r2SCAN run on ScTaPt2Sn2 [Pmn2_1] finished: Ta–Pt nearest-neighbor distance = 2.58 Å, Pt–Sn nearest-neighbor distance = 2.68 Å, Sc–Pt nearest-neighbor distance = 2.75 Å
r2SCAN run on SrCa2ZnF8 [P2/m] finished: Zn–F nearest-neighbor distance = 2.06 Å, Ca–F nearest-neighbor distance = 2.30 Å, Sr–F nearest-neighbor distance = 2.39 Å